Calculated properties

Nb8Fe in I4/mmm
functional: PET-OMat-S (machine-learned potential)
unit cell volume (Z = 2): 314.5 Å³

BS3Sc4 in I4/mmm, #139
functional: DFT (r2SCAN)
volume of the conventional unit cell: 274.6 Å³
number of formula units Z: 2
volume per atom: 17.16 Å³